DFT results

Q: What does SevenNet-0 (machine-learned potential) give for cubic KLiSO4 in F-43m, no. 216?
A: The volume of the conventional unit cell is 464.7 Å³, the number of atoms in the cell is 28 and the volume per atom is 16.60 Å³.